Calculated properties

Formula	Symmetry	Case	Theory	Remark	Result	observed
AgGaSiO4	R3c, No. 161	-	r²SCAN	-	largest coupling of a longitudinal thickness vibration 4.1 %; largest longitudinal piezoelectric strain coefficient 5.9 pC/N; largest longitudinal piezoelectric stress coefficient 0.44 C/m²; largest transverse coefficient e31,f of a clamped film 0.30 C/m²; largest longitudinal piezoelectric voltage coefficient 133.7 mV m/N; largest harvesting figure e31,f²/ε 2.3 GPa	-
YCu4Al2	I4/mmm, No. 139	-	r²SCAN	-	formation energy -0.37 eV/atom	-
beta-sodium vanadium trioxide	Pnma, No. 62	-	r2SCAN shifted to the HSE06 gap	-	refractive index at 589 nm (along a) 1.96; refractive index at 589 nm (along b) 1.89; refractive index at 589 nm (along c) 2.02	refractive index = 1.78 (β, metamunirite, at 589 nm, least principal value)
Sc2RhCuGa4 (100) surface	Amm2, No. 38	ScCu-terminated, with Ga beneath	r²SCAN	-	work function 3.39 eV	-
CsK2PuF6	R3, No. 146	-	r2SCAN+U	-	formation energy -3.42 eV/atom	-
YRhAu2	P4/mmm, No. 123	-	r²SCAN	-	unscreened plasma energy of free electrons 3.51 eV; least unscreened plasma energy over polarisations 3.03 eV; lowest plasmon 11.56 eV; plasmonic quality −ε1/ε2 at 633 nm 0.10; sunlight absorbed by an opaque piece 42 %; daylight through a 10 nm film 18 %	-
Bi2MnF8	C2/m, No. 12	-	r2SCAN+U	-	mean electron effective mass 0.82 m_e	-
TiV2N (001) surface	P4/nmm, No. 129	-	r²SCAN	on (001), O next to Ti, H to N	energy of H2O's fragments side by side in r2SCAN -0.42 eV	-
C14H16N2O6Zn	P21/c	-	r2SCAN+rVV10 shifted to the HSE06 gap	-	refractive index at long wavelengths 1.71; electronic permittivity 2.91; refractive index at 589 nm 1.74; birefringence at long wavelengths 0.176; birefringence at 589 nm 0.196; Abbe number 33	-
KMnPaO5	C2/c, No. 15	-	r2SCAN+U	-	mean electron effective mass 4.30 m_e	-
YCrTiO5	Pbam, No. 55	-	HSE	-	calculated least direct gap 4.00 eV	-
CePO4	P21/c	-	r2SCAN+U	-	elastic constant C33 186 GPa; elastic constant C44 51.2 GPa; elastic constant C66 47.0 GPa	-
MnAg2Au8	C2/m, No. 12	-	r²SCAN	metallic, and in good metals electrons carry most of the heat	bulk over shear modulus 4.56; longitudinal sound speed 3.33 km/s; transverse sound speed 1.37 km/s; mean sound speed 1.55 km/s; Debye temperature 179 K; minimum lattice thermal conductivity 0.51 W/(m K)	-
LaTaAsO	P4/nmm, No. 129	-	r²SCAN	-	states at the Fermi level 0.43 per eV per atom	-
Al5O3N3	Pmm2, No. 25	-	r²SCAN	-	density 3.01 g/cm³; energy above competing phases 117 meV/atom; cohesive energy 5.99 eV/atom	-
MgCd2Zn2S5	I-4m2, No. 119	-	r²SCAN	-	volume 22.4 Å³/atom	-